Pb2Te3 [R-3m] by rVV10 -> lowest optical phonon at the zone centre (negative if imaginary) 40.15 cm⁻¹
Ba4SbBiO [I4mm] by HSE06 -> lowest optical phonon at the zone centre (negative if imaginary) 47.12 cm⁻¹
Hg2Te2Se3S [Cm], +1.5% biaxial strain in the (001) plane by PET-OMat-S+D3(BJ) (machine-learned potential) -> lowest optical phonon at the zone centre (negative if imaginary) 23.92 cm⁻¹
Au3TaSe4 [P-43m] by HSE06 -> lowest optical phonon at the zone centre (negative if imaginary) 30.23 cm⁻¹
CaYCuGa [F-43m] by r2SCAN -> lowest optical phonon at the zone centre (negative if imaginary) 72.71 cm⁻¹
VMn3Sn2C2 [P3m1], on the lattice of VMn3Ga2C2 by PET-OMat-S (machine-learned potential) -> lowest optical phonon at the zone centre (negative if imaginary) 83.97 cm⁻¹
Cs2SI4 [I4/mmm] by r²SCAN+D4 -> lowest optical phonon at the zone centre (negative if imaginary) 13.26 cm⁻¹, mean electronic relative permittivity 3.737, long-wavelength refractive index (mean over directions) 1.933
beta-hafnium molybdate [C2/c], -1.5% uniaxial strain along [100] by HSE06 -> lowest optical phonon at the zone centre (negative if imaginary) 70.80 cm⁻¹
W4Ag [I4/mmm] by EAM (force field) (remark: doubtful: it relaxed to a cell whose proportions differ from the given one's by over 8%) -> lowest optical phonon at the zone centre (negative if imaginary) 105.4 cm⁻¹
HgGa2S2Se2 [C2], at 3 GPa by r2SCAN -> lowest optical phonon at the zone centre (negative if imaginary) 48.22 cm⁻¹, mean electronic relative permittivity 6.952, long-wavelength refractive index (mean over directions) 2.637
Ra2LuBiO6 [Fm-3m] by r2SCAN -> lowest optical phonon at the zone centre (negative if imaginary) 83.35 cm⁻¹, mean electronic relative permittivity 4.698, long-wavelength refractive index (mean over directions) 2.167, birefringence (extraordinary less ordinary index) 0.000
dinickel boride [I4/mcm], -1% biaxial strain in the (001) plane by HSE03 -> lowest optical phonon at the zone centre (negative if imaginary) 123.1 cm⁻¹
RbHgScF6 [P312] by r2SCAN -> lowest optical phonon at the zone centre (negative if imaginary) 41.11 cm⁻¹, mean electronic relative permittivity 2.141, long-wavelength refractive index (mean over directions) 1.463, birefringence (extraordinary less ordinary index) -0.104
Hf2Mo2C3N [Pmmm] by PET-OMAD-S (machine-learned potential) -> lowest optical phonon at the zone centre (negative if imaginary) 100.2 cm⁻¹
CuGeSbSe [R3m] by MACE-MPA-0 (machine-learned potential) -> lowest optical phonon at the zone centre (negative if imaginary) 47.99 cm⁻¹
HfRh2Ni [P4/mmm] by r2SCAN -> lowest optical phonon at the zone centre (negative if imaginary) 134.4 cm⁻¹
Al4AuCu [I422] by EAM (force field) -> lowest optical phonon at the zone centre (negative if imaginary) 14.66 cm⁻¹
In2Ga2NAs3 [P3m1] by PET-OMat-S (machine-learned potential) -> lowest optical phonon at the zone centre (negative if imaginary) 31.68 cm⁻¹
Na2ZnOTe [P4/mmm] by vdW-DF2 -> lowest optical phonon at the zone centre (negative if imaginary) -60.30 cm⁻¹, reflectance at 589 nm 23.05 %, refractive index at 589 nm 2.300, extinction coefficient at 589 nm 1.032, refractive index at 193 nm 1.617, extinction coefficient at 193 nm 1.480
CsNaAg2Se2 [P-3m1] by PBEsol -> lowest optical phonon at the zone centre (negative if imaginary) 46.02 cm⁻¹
GaB3As4 [R3m], at 10 GPa by PBEsol -> lowest optical phonon at the zone centre (negative if imaginary) 55.72 cm⁻¹
Al2PSb [P3m1], +3% biaxial strain in the (0001) plane, other dimensions held by PET-OMAD-S (machine-learned potential) -> lowest optical phonon at the zone centre (negative if imaginary) 72.75 cm⁻¹
TiTaSb [I4/mmm], +3.6% shear strain between [001] and [110] by SevenNet-0 (machine-learned potential) -> lowest optical phonon at the zone centre (negative if imaginary) 60.55 cm⁻¹
CsKCd2SPo2 [Cm], +2.4% biaxial strain in the (001) plane by HSE06 -> lowest optical phonon at the zone centre (negative if imaginary) 38.98 cm⁻¹